Simulation summary

S2 Sc1 Sr1 (No. 166) by DFT-HSE06 → C13 51.74 GPa, C33 136.8 GPa, C44 65.91 GPa, Hill-averaged Poisson ratio 0.228, longitudinal wave velocity of the polycrystalline aggregate 6.171 km s⁻¹, isotropic aggregate V_S 3.663 km s⁻¹
As2 Pb1 Sn1 (No. 160) by DFT (LDA) → C13 46.16 GPa, C33 127.5 GPa, C44 19.07 GPa, Hill-averaged Poisson ratio 0.344
Ag1 Ga1 Mg2 Te4 (No. 121) by DFT-PBEsol → C13 35.69 GPa, C33 53.08 GPa, C44 17.84 GPa, Hill-averaged Poisson ratio 0.351, longitudinal wave velocity of the polycrystalline aggregate 3.525 km s⁻¹, isotropic aggregate V_S 1.687 km s⁻¹
Al1 Pt1 (No. 166), keeping the PtCu lattice by DFT-PBEsol → C13 177.2 GPa, C33 418.0 GPa, C44 70.19 GPa, Hill-averaged Poisson ratio 0.341, longitudinal wave velocity of the polycrystalline aggregate 5.595 km s⁻¹, isotropic aggregate V_S 2.751 km s⁻¹
Ag1 Cu1 Pt1 (No. 156) by DFT-PBEsol → C13 122.8 GPa, C33 284.1 GPa, C44 45.57 GPa, Drude plasma energy ħω_p averaged over directions 6.970 eV, Drude plasma frequency for light polarized in the basal plane 7.416 eV, Drude plasma frequency for light polarized along c 5.980 eV
Cd2 N4 Si1 Sn1 (No. 82) by DFT-PBEsol → C13 131.6 GPa, C33 188.8 GPa, C44 93.73 GPa, Hill-averaged Poisson ratio 0.316, longitudinal wave velocity of the polycrystalline aggregate 6.063 km s⁻¹, isotropic aggregate V_S 3.146 km s⁻¹
Ag1 Ba1 F1 Se1 (No. 129) by DFT-PBEsol → C13 44.15 GPa, C33 64.94 GPa, C44 31.80 GPa, Hill-averaged Poisson ratio 0.301, longitudinal wave velocity of the polycrystalline aggregate 3.687 km s⁻¹, isotropic aggregate V_S 1.968 km s⁻¹
Cl2 F2 K1 Ti1 (No. 123) by DFT-PBEsol → C13 15.13 GPa, C33 81.19 GPa, C44 12.62 GPa, maximum local spin moment 0.746 μB, Hill-averaged Poisson ratio 0.288, longitudinal wave velocity of the polycrystalline aggregate 5.670 km s⁻¹
Ge1 Li2 Lu2 Pd2 Si1 (No. 160) by DFT-r2SCAN → C13 59.60 GPa, C33 196.1 GPa, C44 40.20 GPa, Hill-averaged Poisson ratio 0.306, longitudinal wave velocity of the polycrystalline aggregate 4.370 km s⁻¹, isotropic aggregate V_S 2.309 km s⁻¹
As3 Cs1 Mg4 (No. 123) by PBEsol+D3(BJ) → C13 15.16 GPa, C33 45.36 GPa, C44 18.53 GPa, Hill-averaged Poisson ratio 0.205, longitudinal wave velocity of the polycrystalline aggregate 4.169 km s⁻¹, isotropic aggregate V_S 2.540 km s⁻¹
MgCdZnS3 (P63mc) by DFT-PBEsol → C13 45.11 GPa, C33 111.3 GPa, C44 17.35 GPa, Hill-averaged Poisson ratio 0.354, longitudinal wave velocity of the polycrystalline aggregate 4.967 km s⁻¹, isotropic aggregate V_S 2.361 km s⁻¹
YTiP2 (R-3m) by DFT-PBEsol → C13 84.08 GPa, C33 185.5 GPa, C44 98.80 GPa, Drude plasma energy ħω_p averaged over directions 4.236 eV, Drude plasma frequency for light polarized in the basal plane 4.046 eV, Drude plasma frequency for light polarized along c 4.592 eV
Cu1 Pd1 Sc2 (No. 123) by DFT-HSE06 → C13 77.76 GPa, C33 151.1 GPa, C44 43.53 GPa, Hill-averaged Poisson ratio 0.320, longitudinal wave velocity of the polycrystalline aggregate 5.081 km s⁻¹, isotropic aggregate V_S 2.614 km s⁻¹
Hf2 S2 Se4 Zr1 (No. 156) by rVV10 → C13 11.36 GPa, C33 43.06 GPa, C44 10.61 GPa, Hill-averaged Poisson ratio 0.238
Cd1 Ge1 In2 O6 (No. 148) by DFT-PBEsol → C13 70.66 GPa, C33 209.7 GPa, C44 48.38 GPa, Hill-averaged Poisson ratio 0.307, longitudinal wave velocity of the polycrystalline aggregate 5.703 km s⁻¹, isotropic aggregate V_S 3.006 km s⁻¹
Cu1 Pt1 Sc1 (No. 107) by DFT-PBEsol → C13 111.9 GPa, C33 253.5 GPa, C44 54.65 GPa, Drude plasma energy ħω_p averaged over directions 4.458 eV, Drude plasma frequency for light polarized in the basal plane 4.368 eV, Drude plasma frequency for light polarized along c 4.632 eV